First-principles data

Crystal; Space group; Theory; Remark; Result
diyttrium trichloride (Y2Cl3); C2/m, #12; r2SCAN + SOC; The undoped crystal's own electrons and holes change the coefficient by 10 μV/K or more up to 10¹⁸ per cm³ at 600 K and up to 10²⁰ at 900 K, and the second set's often at heavier doping and lower temperature too. Those values, of which some even have their sign reversed, hang on the gap, and on giving electrons and holes the same relaxation time. r2SCAN usually makes a gap too narrow. HSE06 gives these bands a gap of 1.22 eV; "σ/τ (undoped, best-conducting axis, 600 K) 0.0056 ×10¹⁸ per Ω m s; σ/τ (undoped, best-conducting axis, 900 K) 0.14 ×10¹⁸ per Ω m s; undoped conductivity-to-relaxation-time ratio in the second most conductive principal direction at 600 K 0.0030 ×10¹⁸ per Ω m s; undoped conductivity-to-relaxation-time ratio in the second most conductive principal direction at 900 K 0.057 ×10¹⁸ per Ω m s; smallest principal value of intrinsic σ/τ at 600 K 0.0017 ×10¹⁸ per Ω m s; smallest principal value of intrinsic σ/τ at 900 K 0.033 ×10¹⁸ per Ω m s"
La6BO6N3; Cmcm, #63; r2SCAN + SOC; The undoped crystal's own electrons and holes change the coefficient by 10 μV/K or more up to 10¹⁸ per cm³ at 900 K, and the second set's often at heavier doping and lower temperature too. Those values hang on the gap, and on giving electrons and holes the same relaxation time. r2SCAN usually makes a gap too narrow. HSE06 gives these bands a gap of 2.02 eV; "intrinsic electrical conductivity in the a direction divided by the relaxation time at 900 K 0.0034 ×10¹⁸ per Ω m s; intrinsic b-axis conductivity per unit relaxation time (σ_b/τ) at T = 900 K 0.00014 ×10¹⁸ per Ω m s; σ_cc/τ at zero doping and T = 900 K 0.0022 ×10¹⁸ per Ω m s"
monoclinic germanium monoarsenide; -; HSE06 + SOC; -; "σ/τ (undoped, 600 K) 0.00071 ×10¹⁸ per Ω m s; σ/τ (undoped, 900 K) 0.031 ×10¹⁸ per Ω m s"
half-Heusler TaRuSb; -; r2SCAN + SOC; The undoped crystal's own electrons and holes change the coefficient by 10 μV/K or more up to 10¹⁹ per cm³ at 900 K, and the second set's often at heavier doping and lower temperature too. Those values hang on the gap, and on giving electrons and holes the same relaxation time. HSE06 gives these bands a gap of 1.27 eV; "σ/τ (undoped, 600 K) 0.0037 ×10¹⁸ per Ω m s; σ/τ (undoped, 900 K) 0.10 ×10¹⁸ per Ω m s"
Ba3MgGe2; Ibam, #72; HSE06 + SOC; -; "σ_cc/τ at zero doping and T = 300 K 0.00026 ×10¹⁸ per Ω m s; σ_cc/τ at zero doping and T = 600 K 0.080 ×10¹⁸ per Ω m s; σ_cc/τ at zero doping and T = 900 K 0.66 ×10¹⁸ per Ω m s"
C8HCsN4O2; P-1, #2; r2SCAN + SOC; -; σ/τ (undoped, 900 K) 0.00016 ×10¹⁸ per Ω m s
CaCuScSe3; P21/m; HSE06 + SOC; -; "σ/τ (undoped, best-conducting axis, 600 K) 0.00014 ×10¹⁸ per Ω m s; σ/τ (undoped, best-conducting axis, 900 K) 0.011 ×10¹⁸ per Ω m s; undoped conductivity-to-relaxation-time ratio in the second most conductive principal direction at 600 K 5.8e-05 ×10¹⁸ per Ω m s; undoped conductivity-to-relaxation-time ratio in the second most conductive principal direction at 900 K 0.0048 ×10¹⁸ per Ω m s; smallest principal value of intrinsic σ/τ at 600 K 5e-06 ×10¹⁸ per Ω m s; smallest principal value of intrinsic σ/τ at 900 K 0.00038 ×10¹⁸ per Ω m s"
Ag2HgGeTe2Se2; Fmm2; r2SCAN + SOC; The undoped crystal's own electrons and holes change the coefficient by 10 μV/K or more up to 10¹⁹ per cm³ at 300 K, up to 10²⁰ at 600 K and up to 10²⁰ at 900 K, and the second set's often at heavier doping and lower temperature too. Those values, of which some even have their sign reversed, hang on the overlap, and on giving electrons and holes the same relaxation time. r2SCAN can close a real gap. HSE06 gives these bands a gap of 0.20 eV; "intrinsic electrical conductivity in the a direction divided by the relaxation time at room temperature 1.2 ×10¹⁸ per Ω m s; intrinsic electrical conductivity in the a direction divided by the relaxation time at 600 K 4.2 ×10¹⁸ per Ω m s; intrinsic electrical conductivity in the a direction divided by the relaxation time at 900 K 9.0 ×10¹⁸ per Ω m s; intrinsic b-axis conductivity per unit relaxation time (σ_b/τ) at room temperature 0.76 ×10¹⁸ per Ω m s; intrinsic b-axis conductivity per unit relaxation time (σ_b/τ) at T = 600 K 2.4 ×10¹⁸ per Ω m s; intrinsic b-axis conductivity per unit relaxation time (σ_b/τ) at T = 900 K 4.9 ×10¹⁸ per Ω m s"
ZnInGaTe4; I-4, #82; HSE06 + SOC; -; "intrinsic electrical conductivity in the a direction divided by the relaxation time at 900 K 0.00038 ×10¹⁸ per Ω m s; σ_cc/τ at zero doping and T = 900 K 0.00028 ×10¹⁸ per Ω m s"
HoMgIn; P-62m, #189; DFT-HSE06; -; "σ/τ (undoped, 300 K) 79 ×10¹⁸ per Ω m s; σ/τ (undoped, 600 K) 79 ×10¹⁸ per Ω m s; σ/τ (undoped, 900 K) 79 ×10¹⁸ per Ω m s"
Ag2BiScS4; P2/m, #10; r2SCAN + SOC; The undoped crystal's own electrons and holes change the coefficient by 10 μV/K or more up to 10¹⁸ per cm³ at 900 K, and the second set's often at heavier doping and lower temperature too. Those values hang on the gap, and on giving electrons and holes the same relaxation time. r2SCAN usually makes a gap too narrow. HSE06 gives these bands a gap of 1.15 eV; "σ/τ (undoped, best-conducting axis, 600 K) 0.0027 ×10¹⁸ per Ω m s; σ/τ (undoped, best-conducting axis, 900 K) 0.087 ×10¹⁸ per Ω m s; undoped conductivity-to-relaxation-time ratio in the second most conductive principal direction at 600 K 0.0014 ×10¹⁸ per Ω m s; undoped conductivity-to-relaxation-time ratio in the second most conductive principal direction at 900 K 0.054 ×10¹⁸ per Ω m s; smallest principal value of intrinsic σ/τ at 600 K 0.00088 ×10¹⁸ per Ω m s; smallest principal value of intrinsic σ/τ at 900 K 0.038 ×10¹⁸ per Ω m s"
BaSrZnAs2; Cmc21, #36; HSE06 + SOC; -; "σ/τ (undoped, 600 K) 0.00010 ×10¹⁸ per Ω m s; σ/τ (undoped, 900 K) 0.0069 ×10¹⁸ per Ω m s"